Calculated properties

| Compound | Space group | Method | Result |
|---|---|---|---|
| CaYPt₂Cd | #5 | HSE06 | conventional cell volume (10 atoms) 220.4 Å³ |
| InTe | Fm-3m | LDA | conventional cell volume 225.3 Å³; number of formula units Z 4 |
| NbW₃S₄Se₄ | #44 | r2SCAN+D3(BJ) | conventional cell volume 470.7 Å³; number of atoms in the cell 24; volume per atom 19.61 Å³ |
| Y2AlGaO6 | P21/c | PBEsol | conventional cell volume 210.7 Å³; number of atoms in the cell 20 |
| Rh₂CuAl | #123 | PBEsol | conventional cell volume 51.25 Å³; number of formula units Z 1; volume per atom 12.81 Å³ |
| Ba₂CaNb₃O₉ | #164 | MACE-MPA-0 (machine-learned potential) | conventional cell volume (15 atoms) 208.6 Å³ |
| Au5Ge3F | P21/m | r2SCAN | conventional cell volume (Z = 8) 1368 Å³ |
| Dy2Hf2O7 | Fd-3m | PBEsol | conventional cell volume 1126 Å³; number of atoms in the cell 88; volume per atom 12.79 Å³ |
| Cd4Se3S | P-43m | PET-MAD-S 1.6+D3(BJ) (machine-learned potential) | conventional cell volume 219.8 Å³; number of formula units Z 1 |
| TiMoSi4 | P21/m | PET-MAD-S 1.6 (machine-learned potential) | conventional cell volume (12 atoms) 167.2 Å³; volume per atom 13.93 Å³ |
| CaSnTi₂O₆ | #38 | WC | conventional cell volume (20 atoms) 250.9 Å³ |
| Sr2FeH6 | Fm-3m | r2SCAN | conventional cell volume (36 atoms) 405.7 Å³; volume per atom 11.27 Å³ |